Calculated properties

SnSiO4 (No. 88)
functional: DFT-PBEsol
static ε_r: 16.9

FeAs2S4 (No. 62)
functional: r²SCAN, with PBEsol+U's ε∞
static ε_r: 17.0

Na5ErMo4O16 (No. 88)
functional: DFT-r2SCAN
static ε_r: 7.7

Al4SbAs3 (No. 215)
functional: r²SCAN and r²SCAN+rVV10
static ε_r: 10.7

Rb3AuSeS (No. 161), keeping the K3AuSeS lattice
functional: DFT-r2SCAN
static ε_r: 5.5

Bi3ScSe6 (No. 11)
functional: r²SCAN and r²SCAN+rVV10
static ε_r: 47.5

gadolinium ferrite (GdFeO3) (No. 161)
functional: r²SCAN+U, with HSE06's ε∞
static ε_r: 25.0

AgNO3 (R3c)
functional: DFT-r2SCAN
static ε_r: 7.5
lab value: AgNO3 (Pbca): static permittivity = 9 (at 3 MHz)